When BeTe (R3̄m) (at T = 300 K) is calculated with r2SCAN+rVV10, the median velocity of phonons carrying heat along the worst-conducting direction is 1.2 km s⁻¹ and the median relaxation time of heat-carrying phonons along the lowest-κ direction is 74 ps.